DFT results

| Compound | Symmetry | System | Theory | Remark | Result |
|---|---|---|---|---|---|
| ordered AgGa0.5Al0.5O2 | P-3m1, No. 164 | H interstitial (H(i)) | r2SCAN with HSE06 band edges | further charges may be stable | transition level above valence band (+1/-1) 2.30 eV; transition level below conduction band (+1/-1) 0.12 eV |
| MgO | Fm-3m | Ti on Mg's site next to a vacancy of Mg | PBE0 | - | transition level above valence band (+2/+1) 0.43 eV; transition level above valence band (+1/0) 0.80 eV; transition level above valence band (0/-1) 4.35 eV; transition level above valence band (-1/-2) 6.23 eV |
| ordered AgIn0.5Ga0.5Se2 | I-4, No. 82 | Se vacancy (VSe) | r2SCAN+rVV10 with HSE06 band edges | further charges may be stable | transition level above valence band (+2/0) 0.26 eV; transition level below conduction band (+2/0) 0.92 eV; transition level above valence band (0/-1) 1.12 eV; transition level below conduction band (0/-1) 0.06 eV |
| Au3Bi4La3 | I-43d, No. 220 | Bi self-interstitial (Bi(i)) | r2SCAN+rVV10 with HSE06 band edges | - | transition level above valence band (+3/+2) 0.29 eV; transition level below conduction band (+3/+2) 0.48 eV; transition level above valence band (+2/+1) 0.42 eV; transition level below conduction band (+2/+1) 0.35 eV; transition level above valence band (+1/0) 0.75 eV; transition level below conduction band (+1/0) 0.02 eV |
| orthorhombic Al2Mo3O12 | - | Al antisite on the Mo site (AlMo), 8d site (0.15, 0.1, 0.38) | r2SCAN with HSE06 band edges | further charges may be stable | transition level above valence band (-2/-3) 4.54 eV; transition level below conduction band (-2/-3) 0.75 eV |
| ZnAu2F8 | P21/c | F vacancy, site 4e at 0.07 0.1 0.19 | DD-RSH-CAM | further charges may be stable | transition level above valence band (+1/0) 3.14 eV; transition level below conduction band (+1/0) 3.98 eV; transition level above valence band (0/-1) 6.63 eV; transition level below conduction band (0/-1) 0.49 eV |
| CdZn2Te3 | Cc | interstitial H | DFT-HSE06 | - | transition level above valence band (+1/-1) 1.15 eV; transition level below conduction band (+1/-1) 0.86 eV |
| CuInMgTe3 | Cm, No. 8 | substitutional Li impurity at the Mg site (LiMg) | r2SCAN+rVV10 with HSE06 band edges | - | transition level above valence band (0/-1) 0.22 eV; transition level below conduction band (0/-1) 1.20 eV |
| α-quartz O2Si | P3221, No. 154 | substitutional B impurity at the Si site adjacent to the F interstitial (B(Si)–F(i)) | PBE0 | B_Si–F_i(0) can rearrange into a lower defect; B_Si–F_i can rearrange into a lower defect | transition level above valence band (0/-1) 4.27 eV |
| B6Ge2O16Sr3 | P-1, No. 2 | H interstitial (H(i)) | DFT-HSE06 | - | transition level above valence band (+1/-1) 3.90 eV; transition level below conduction band (+1/-1) 2.71 eV |
| wurtzite AlN | P63mc, No. 186 | substitutional Ti impurity at the Al site adjacent to the H interstitial (Ti(Al)–H(i)) | DFT-HSE06 | - | transition level above valence band (+2/0) 2.28 eV; transition level below conduction band (+2/0) 3.32 eV; transition level above valence band (0/-1) 4.17 eV; transition level below conduction band (0/-1) 1.43 eV; transition level above valence band (-1/-2) 5.59 eV; transition level below conduction band (-1/-2) 0.01 eV |
| majindeite (Mg2Mo3O8) | - | substitutional Dy impurity at the Mg site (DyMg), 2b position, fractional coordinates 1/3, 2/3, 0.44 | DFT-HSE06 | further charges may be stable; 4f levels left out | transition level above valence band (+1/0) 2.47 eV; transition level below conduction band (+1/0) 0.52 eV |
| monoclinic O2Zr | - | substitutional F impurity at the O site adjacent to a Zr vacancy (FO–VZr) | DFT-r2SCAN | the host may rearrange around F_O–v_Zr(+1); the host may rearrange around F_O–v_Zr(0); F_O–v_Zr can rearrange into a lower defect | transition level above valence band (+1/0) 0.64 eV |
| AgCuS | Cmcm, No. 63 | S self-interstitial (S(i)) | r2SCAN with HSE06 band edges | further charges may be stable | transition level above valence band (0/-2) 0.77 eV; transition level below conduction band (0/-2) 0.26 eV |
| devitrite (Ca3Na2O16Si6) | - | Si self-interstitial (Si(i)) | r2SCAN with HSE06 band edges | - | transition level above valence band (+4/+2) 2.79 eV; transition level below conduction band (+4/+2) 3.30 eV; transition level above valence band (-1/-2) 5.31 eV; transition level below conduction band (-1/-2) 0.78 eV |
| FeSbSe | P21/c, No. 14 | substitutional P impurity at the Se site (PSe) | r2SCAN with HSE06 band edges | - | transition level above valence band (0/-1) 0.74 eV; transition level below conduction band (0/-1) 0.42 eV |
| BiRhS | P213, No. 198 | substitutional F impurity at the S site (FS) | r2SCAN with HSE06 band edges | further charges may be stable | transition level above valence band (+1/0) 0.93 eV; transition level below conduction band (+1/0) 0.01 eV |
| O12Sc2W3 | Pbcn, No. 60 | W self-interstitial (W(i)) | DFT-HSE06 | - | transition level above valence band (+6/+5) 0.44 eV; transition level below conduction band (+6/+5) 5.30 eV; transition level above valence band (+2/+1) 3.80 eV; transition level below conduction band (+2/+1) 1.94 eV |
| AgInMg2Te4 | I-42m, No. 121 | substitutional Sn impurity at the In site (SnIn) | r2SCAN+rVV10 with HSE06 band edges | - | transition level above valence band (+1/0) 1.20 eV; transition level below conduction band (+1/0) 0.86 eV; transition level above valence band (0/-1) 1.66 eV; transition level below conduction band (0/-1) 0.40 eV |
| Ga2P4Sr3 | C2/c, No. 15 | P vacancy (VP), Wyckoff site 8f, x = 0.16, y = 0.08, z = 0.58 | DD-RSH-CAM | further charges may be stable | transition level above valence band (+3/+2) 0.20 eV; transition level below conduction band (+3/+2) 1.74 eV; transition level above valence band (+2/+1) 0.28 eV; transition level below conduction band (+2/+1) 1.67 eV; transition level above valence band (+1/0) 1.07 eV; transition level below conduction band (+1/0) 0.87 eV |
| As4CdIn4Se | R3m, No. 160 | Cd antisite on the In site (CdIn), crystallographic site 3a located at 0, 0, 0.6 | DFT-HSE06 | - | transition level above valence band (0/-1) 0.04 eV; transition level below conduction band (0/-1) 0.39 eV |
| N12P6SZn4 | I-43m, No. 217 | substitutional F impurity at the S site (FS) | r2SCAN with HSE06 band edges | further charges may be stable | transition level above valence band (+1/-1) 3.51 eV; transition level below conduction band (+1/-1) 2.31 eV; transition level above valence band (-1/-3) 5.12 eV; transition level below conduction band (-1/-3) 0.71 eV |
| FeRuSiTi | F-43m, No. 216 | substitutional Al impurity at the Si site (AlSi) | DFT-HSE06 | - | transition level above valence band (0/-1) 0.00 eV; transition level below conduction band (0/-1) 1.37 eV |
| MgSiO3 | Pbca | interstitial H | DD-RSH-CAM | - | transition level above valence band (+1/-1) 6.34 eV; transition level below conduction band (+1/-1) 2.88 eV |
| Ge8Se7S | P-1 | interstitial H | r2SCAN+rVV10 with HSE06 band edges | - | transition level above valence band (+1/-1) 0.74 eV; transition level below conduction band (+1/-1) 0.67 eV |
| Te3Y2 | R-3m, No. 166 | Te vacancy (VTe), on the 6c site with fractional coordinates (0, 0, 0.22) | DD-RSH-CAM | further charges may be stable | transition level above valence band (+2/+1) 0.93 eV; transition level below conduction band (+2/+1) 0.74 eV; transition level above valence band (+1/0) 1.48 eV; transition level below conduction band (+1/0) 0.19 eV |
| MgSb2O4 | P42/mbc | Mg on Sb's site | r2SCAN with HSE06 band edges | further charges may be stable | transition level above valence band (0/-1) 1.18 eV; transition level below conduction band (0/-1) 2.25 eV |
| rocksaline MgMoN2 | - | N vacancy (VN) | r2SCAN with HSE06 band edges | - | transition level above valence band (+1/0) 0.26 eV; transition level below conduction band (+1/0) 0.99 eV; transition level above valence band (0/-1) 0.67 eV; transition level below conduction band (0/-1) 0.58 eV |
| Al2C3N6 | R-3c, No. 167 | substitutional O impurity at the N site (ON) | DD-RSH-CAM | further charges may be stable | transition level above valence band (+1/0) 3.76 eV; transition level below conduction band (+1/0) 1.79 eV; transition level above valence band (0/-1) 3.81 eV; transition level below conduction band (0/-1) 1.74 eV |
| α-PbO2-type GeO2 | - | substitutional C impurity at the O site (CO) | DFT-HSE06 | further charges may be stable | transition level above valence band (+4/+3) 1.60 eV; transition level below conduction band (+4/+3) 2.37 eV; transition level above valence band (+3/+2) 1.65 eV; transition level below conduction band (+3/+2) 2.33 eV; transition level above valence band (+2/+1) 1.93 eV; transition level below conduction band (+2/+1) 2.05 eV |
| Ag2GeMgO4 | I-4, No. 82 | Mg antisite on the Ag site (MgAg), crystallographic site 2a located at 0, 0, 0 | DFT-HSE06 | further charges may be stable | transition level above valence band (+1/0) 1.93 eV; transition level below conduction band (+1/0) 0.05 eV |
| amorphous Ti33.33O66.67 (at.%) | - | substitutional Si impurity at the Ti site (SiTi), mean of the individual site values | DFT-HSE06 | this method failed its lab check; a learned potential made the glass; the carrier often lies away from the defect | transition level above valence band (0/-1) 3.54 eV; transition level below conduction band (0/-1) 0.70 eV; transition level above valence band (-1/-2) 3.74 eV; transition level below conduction band (-1/-2) 0.50 eV |